Calculated properties

Formula & Symmetry & Theory & Result \\
\hline
K2TlSnBr6 & #14 & r2SCAN+rVV10 & electrons per atom (filled shells, K 3p) 6.0; band centre from the Fermi level (filled shells, K 3p) -13.61 eV; electrons per atom (filled shells, Tl 6s) 1.9; band centre from the Fermi level (filled shells, Tl 6s) -4.53 eV; electrons per atom (filled shells, Tl 6p) 0.9; electrons per atom (filled shells, Sn 5s) 1.6 \\
CaTiSe3 & P63/mmc & r2SCAN+rVV10 & electrons per atom (filled shells, Ti 3d) 2.7; band centre from the Fermi level (filled shells, Ti 3d) -2.89 eV; electrons per atom (filled shells, Se 4p) 4.8; band centre from the Fermi level (filled shells, Se 4p) -2.84 eV \\
MgTi2Ir5B2 & #127 & DFT-r2SCAN & electrons per atom (filled shells, Ti 3d) 2.8; band centre from the Fermi level (filled shells, Ti 3d) -2.84 eV; electrons per atom (filled shells, Ir 5d) 8.0; band centre from the Fermi level (filled shells, Ir 5d) -4.07 eV; electrons per atom (filled shells, B 2p) 2.6; band centre from the Fermi level (filled shells, B 2p) -6.00 eV \\
NaYbSe2 & #166 & DFT-r2SCAN & electrons per atom (filled shells, Yb 5d) 1.9; electrons per atom (filled shells, Yb 4f) 13.3; band centre from the Fermi level (filled shells, Yb 4f) -1.49 eV; electrons per atom (filled shells, Se 4p) 4.8; band centre from the Fermi level (filled shells, Se 4p) -1.66 eV \\
Ti3RhIr2Ga3 & P-62m & DFT-r2SCAN & electrons per atom (filled shells, Ti 3d) 2.8; band centre from the Fermi level (filled shells, Ti 3d) -2.27 eV; electrons per atom (filled shells, Rh 4d) 8.3; band centre from the Fermi level (filled shells, Rh 4d) -3.18 eV; electrons per atom (filled shells, Ir 5d) 7.9; band centre from the Fermi level (filled shells, Ir 5d) -3.39 eV \\
CaAg2SiS4 & #23 & DFT-r2SCAN & electrons per atom (filled shells, Ag 4d) 9.8; band centre from the valence band top (filled shells, Ag 4d) -4.43 eV; electrons per atom (filled shells, Si 3p) 2.2; electrons per atom (filled shells, S 3p) 4.9; band centre from the valence band top (filled shells, S 3p) -4.18 eV \\
Lu2Rh2O7 pyrochlore & - & DFT-r2SCAN & electrons per atom (filled shells, Lu 5d) 1.1; band centre from the Fermi level (filled shells, Lu 5d) -4.15 eV; electrons per atom (filled shells, Lu 4f) 14; band centre from the Fermi level (filled shells, Lu 4f) -3.03 eV; electrons per atom (filled shells, Rh 4d) 6.9; band centre from the Fermi level (filled shells, Rh 4d) -3.15 eV \\
NiSn6Bi & #12 & DFT-r2SCAN & electrons per atom (filled shells, Bi 6s) 1.8; band centre from the Fermi level (filled shells, Bi 6s) -11.06 eV; electrons per atom (filled shells, Bi 6p) 3.2; band centre from the Fermi level (filled shells, Bi 6p) -3.00 eV \\
BaLa2F8 & #12 & DFT-r2SCAN & electrons per atom (filled shells, Ba 5p) 5.9; band centre from the valence band top (filled shells, Ba 5p) -9.00 eV; electrons per atom (filled shells, La 5d) 0.9; band centre from the valence band top (filled shells, La 5d) -2.22 eV; electrons per atom (filled shells, La 4f) 0.2; band centre from the valence band top (filled shells, La 4f) -1.43 eV \\
Bi6MgO7(PO4)2 & #5 & DFT-r2SCAN & electrons per atom (filled shells, O 2p) 5.0; band centre from the valence band top (filled shells, O 2p) -2.54 eV \\
Tm3Ni6Ga2 & #229 & DFT-r2SCAN & electrons per atom (filled shells, Ga 4p) 2.5; band centre from the Fermi level (filled shells, Ga 4p) -3.42 eV \\
Sr2Pt4Zn3In & #115 & DFT-r2SCAN & electrons per atom (filled shells, Pt 5d) 9.4; band centre from the Fermi level (filled shells, Pt 5d) -3.11 eV; electrons per atom (filled shells, Zn 3d) 10; band centre from the Fermi level (filled shells, Zn 3d) -7.25 eV; electrons per atom (filled shells, In 5s) 1.5; band centre from the Fermi level (filled shells, In 5s) -5.84 eV \\
WPd12Al3 & P4/mmm & DFT-r2SCAN & electrons per atom (filled shells, W 5d) 4.6; band centre from the Fermi level (filled shells, W 5d) -3.64 eV; electrons per atom (filled shells, Pd 4d) 9.3; band centre from the Fermi level (filled shells, Pd 4d) -3.10 eV; electrons per atom (filled shells, Al 3p) 1.9; band centre from the Fermi level (filled shells, Al 3p) -3.88 eV \\
BiCd3GaO6 & R3m & DFT-r2SCAN & electrons per atom (filled shells, Bi 6s) 1.8; band centre from the valence band top (filled shells, Bi 6s) -8.70 eV; electrons per atom (filled shells, Bi 6p) 1.3; band centre from the valence band top (filled shells, Bi 6p) -4.15 eV; electrons per atom (filled shells, Cd 4d) 9.9; band centre from the valence band top (filled shells, Cd 4d) -7.26 eV \\
HfRhPtZn & #216 & DFT-r2SCAN & electrons per atom (filled shells, Zn 3d) 10; band centre from the Fermi level (filled shells, Zn 3d) -7.54 eV \\
La2Zn3Ge & Pmm2 & DFT-r2SCAN & electrons per atom (filled shells, Ge 4s) 1.5; band centre from the Fermi level (filled shells, Ge 4s) -8.45 eV; electrons per atom (filled shells, Ge 4p) 3.4; band centre from the Fermi level (filled shells, Ge 4p) -2.18 eV \\